First-principles data

kagome FeSn [P6/mmm], neutral missing Fe atom (v(Fe)), Fe-rich chemical potentials by r2SCAN meta-GGA -> E_f (unrelaxed) 0.80 eV, net moment change -2.5 Bohr magnetons
Al2TiS4 [R3m] by r²SCAN+rVV10 (remark: the magnetic order is undecided) -> maximum local magnetic moment 0.83 Bohr magnetons, saturation magnetic polarisation J_s 0.11 T, magnitude of the spin polarisation P at the Fermi energy 43 %, E(lowest non-FM order) − E(FM) 0.0 meV per magnetic atom
CaY3Ru [P21/m] by r2SCAN meta-GGA -> zz component of the Ca electric-field-gradient tensor in its principal axis system -1.21 ×10²¹ V/m², η_Q(Ca) 0.14, Ca quadrupolar coupling magnitude 1.19 MHz, highest zero-field quadrupole resonance frequency of the Ca nuclei 0.255 MHz, zz component of the Ru electric-field-gradient tensor in its principal axis system -5.72 ×10²¹ V/m², η_Q(Ru) 0.29
Cs2WCl2F4 [C2/m] by r²SCAN+U+rVV10 shifted to the HSE06 gap -> n (λ = 589 nm, E at 30° to c) 1.67, index of refraction along b at a wavelength of 589 nm 1.69, refractive index at 589 nm in a direction 27° from the a axis 1.79
C2H6Cl4STe [P21/c] by r²SCAN+rVV10 -> zz component of the Te electric-field-gradient tensor in its principal axis system 11.6 ×10²¹ V/m², η_Q(Te) 0.55, zz component of the S electric-field-gradient tensor in its principal axis system -15.8 ×10²¹ V/m², η_Q(S) 0.83, S quadrupolar coupling magnitude 26.4 MHz, highest zero-field quadrupole resonance frequency of the S nuclei 14.7 MHz
Cs2Se2Cl [C2/m] by r²SCAN+rVV10 -> ε_2^inter(3 eV) 2.0, ε_2^inter(5 eV) 3.2
Lu3Mn3Ga2Si [P-62m] by r2SCAN meta-GGA -> number of electrons in occupied 5d states per Lu atom 2.3, normalized first moment of the occupied Lu 5d projected density of states about E_F -2.28 eV, number of electrons in occupied 4f states per Lu atom 14, normalized first moment of the occupied Lu 4f projected density of states about E_F -4.70 eV, number of electrons in occupied 3d states per Mn atom 5.5, normalized first moment of the occupied Mn 3d projected density of states about E_F -3.08 eV
Pd13Cu2 [P-1] by r2SCAN meta-GGA -> elastic tensor component C44 47.1 GPa, elastic tensor component C55 58.9 GPa, elastic tensor component C66 46.8 GPa, elastic tensor component C14 -1.0 GPa, elastic tensor component C15 2.9 GPa, elastic tensor component C16 -21.3 GPa
Na5AmO6 [C2/m] by r2SCAN meta-GGA -> Na phonon band center 210 cm-1, Am phonon band center 176 cm-1, O phonon band center 390 cm-1
C13H22N2O [P-1] by r²SCAN+rVV10 shifted to the HSE06 gap -> static index of refraction (electronic only) 1.62, ε_inf 2.63, refractive index at a wavelength of 589 nm 1.64, long-wavelength birefringence 0.075, Δn at 589 nm 0.081, ν_d 65
GeSb2Se4 [R-3m], uniaxially strained by -2.25% along [0001] by DFT-LDA (remark: without LO-TO splitting) -> maximum zone-center phonon frequency (no LO-TO splitting) 209 cm-1
TiW2O6 [Pmn21] by r²SCAN+U -> maximum local magnetic moment 0.87 Bohr magnetons, saturation magnetic polarisation J_s 0.00 T, E(lowest non-FM order) − E(FM) -44 meV per magnetic atom
Sr3P14 [P21/c] by r2SCAN meta-GGA -> K/μ 1.67, longitudinal elastic wave velocity (v_l) 3.95 km/s, v_t 2.28 km/s, average speed of sound 2.53 km/s, T_D 262 K, minimum lattice thermal conductivity 0.57 W m-1 K-1
Gd4O4Se3 [Amm2] by r2SCAN meta-GGA -> V/N 18.7 A^3/atom
C16H19BrFeO3 [P21] by r²SCAN with spin–orbit coupling -> SOC-induced valence-band spin splitting 6 meV, conduction-band spin splitting 10 meV
InGa3N4 [Cm], N antisite on the Ga site (N(Ga)), on the 2a site, fractional coordinates 0.5, 0, 0.5 by r²SCAN with HSE06 band edges (remark: further charges may be stable) -> full width at half maximum of the emission band at room temperature for electron capture at charge +2 0.41 eV
PuOs3B2 [P6/mmm] by r2SCAN meta-GGA -> plasma energy 3.34 eV, v_F,rms 3.03 ×10⁵ m/s, bulk resistivity × electron mean free path 14.3 ×10⁻¹⁶ Ω m², lowest Drude plasma frequency 3.16 eV, max. plasma freq. 3.66 eV, ρ_0λ along the best axis 12.0 ×10⁻¹⁶ Ω m²
SnZnSeTe [P63mc] by rev-vdW-DF2 -> effective mass of electrons 0.09 m₀
Na4MnCl6F [I-4m2] by r²SCAN+U+rVV10 -> net magnetization 0.00 μB per atom
Y2CSe [P63/mmc] by r²SCAN shifted to the HSE06 gap -> static index of refraction (electronic only) 3.30, ε_inf 10.9, refractive index at a wavelength of 589 nm 3.25, long-wavelength birefringence 0.330, Δn at 589 nm 0.500, direct optical absorption onset E_onset at 1 μm⁻¹ 1.01 eV
Na3Ag3P2 [R-3m] by r2SCAN meta-GGA -> energy above the hull (EAH) 31 meV per atom, E_coh per atom 2.64 eV/atom, ρ 4.25 g/cm³
ZnIn2Te4 [P-42m], p-type conduction by HSE06 with spin–orbit coupling -> thermopower at room temperature for a doping level of 1e+18 cm⁻³ 365 μV/K, thermopower at room temperature for a doping level of 1e+19 cm⁻³ 195 μV/K, thermopower at room temperature for a doping level of 1e+20 cm⁻³ 105 μV/K, thermopower at room temperature for a doping level of 1e+21 cm⁻³ 39 μV/K
KInTe2 [I4/mcm] by r²SCAN+rVV10 -> bulk modulus K 22 GPa
MgTe2F10 [Ibam] by r²SCAN+rVV10 -> energy above the hull (EAH) 55 meV per atom, E_coh per atom 3.79 eV/atom, ρ 4.44 g/cm³, formation energy E_f calculated with spin–orbit coupling (SOC) -2.574 eV/atom